ErZnAsO (R-3m), lattice fixed to that of LaZnAsO | HSE06 (remark: doubtful: the run may have ended in a false, metastable or unconverged electronic or spin state) | average DOS within approximately ±0.2 eV of the Fermi level 0.911 states/eV per atom | spin polarization near EF -89.07 % | maximum local spin moment 2.718 μ_B
CaSc2S4 (Pnma), hole transport | r2SCAN with spin–orbit coupling | largest ratio of power factor to scattering time at room temperature 5.2 ×10¹⁰ W/(m K² s) | largest ratio of power factor to scattering time at 600 K 13 ×10¹⁰ W/(m K² s) | largest ratio of power factor to scattering time at 900 K 24 ×10¹⁰ W/(m K² s)
ScPt5Sb (P4/mmm), at p = 1.5 GPa | HSE06 | computed band-gap energy 0.00 eV
La4Sn3 (I-43d), Al_{Sn} center, 1/12 substitution | r2SCAN | cell parameter a 9.831 Å | average bond length at the dopant site (8 nearest neighbors) 3.394 Å | relative variation of the volume per atom -0.452 %
Y8Ge3BiTe4 (R-3m) | r2SCAN+rVV10 (remark: metallic, and in good metals electrons carry most of the heat) | B/G 1.52 | speed of sound (longitudinal) 4.51 km/s | transverse wave speed cT 2.67 km/s | average elastic wave velocity vm 2.96 km/s | Debye characteristic temperature 289 K | κph,min 0.59 W/m-K
CuBSeS (Cc), (221)-oriented surface | r2SCAN | surface formation energy 0.41 J/m²
C16H22N2O20P4Zn3 (P-1) | r2SCAN+rVV10 shifted to the HSE06 gap | RI (long-wavelength limit) 1.68 | high-frequency dielectric constant ε∞ 2.81 | refractive index at 589 nm 1.70 | zero-frequency electronic birefringence Δn(0) 0.199 | birefringence at 589 nm 0.220 | Abbe number 38
Hf3RuGa3 (Cmcm) | r2SCAN | Fermi-level DOS projected onto Hf 5d orbitals (per eV per Hf atom) 0.68 | Fermi-level DOS projected onto Ru 4d orbitals (per eV per Ru atom) 0.60 | Fermi-level DOS projected onto Ga 4s orbitals (per eV per Ga atom) 0.016 | Fermi-level DOS projected onto Ga 4p orbitals (per eV per Ga atom) 0.17
WReS3Te (P3m1) | rVV10 | lowest ω_opt(Γ) (< 0 if imaginary) 19.41 1/cm
AgScMnCl6 (P312), lattice fixed to that of KScMnCl6 | r2SCAN | lowest ω_opt(Γ) (< 0 if imaginary) -45.92 1/cm
Ba2Sc2O5 (Pnma) | r2SCAN | mean Ba Bader volume 23.6 Å³ | mean Sc Bader volume 9.6 Å³ | mean O Bader volume 16.1 Å³
AcNpPO2 (Cmcm) | r2SCAN | Fermi-level DOS projected onto Ac 6d orbitals (per eV per Ac atom) 0.001 | Fermi-level DOS projected onto Ac 5f orbitals (per eV per Ac atom) 0.001 | Fermi-level DOS projected onto Np 6d orbitals (per eV per Np atom) 0.014 | Fermi-level DOS projected onto Np 5f orbitals (per eV per Np atom) 0.013 | Fermi-level DOS projected onto P 3p orbitals (per eV per P atom) 0.004 | Fermi-level DOS projected onto O 2p orbitals (per eV per O atom) 0.00
Rb4AgAuP2 (C2/m) | r2SCAN+rVV10 shifted to the HSE06 gap | RI (long-wavelength limit) 2.52 | high-frequency dielectric constant ε∞ 6.37 | refractive index at 589 nm 3.14 | zero-frequency electronic birefringence Δn(0) 0.515 | birefringence at 589 nm 1.080 | photon energy at which the direct absorption coefficient reaches 1 μm⁻¹ 2.12 eV
Ca3Ga2Si4 (C2/m) | r2SCAN | mean Ca Bader volume 14.3 Å³ | mean Ga Bader volume 22.7 Å³ | mean Si Bader volume 25.1 Å³
CuCo2FeO5 (P21) | r2SCAN+U | V/N 10.6 A^3/atom
Mg4Rh5Zn (P4/mmm) | r2SCAN | CIELAB lightness L* 76 | colour parameter a* 2 | b* (CIELAB color) 0.00 | colour coordinate C* (CIELAB) 2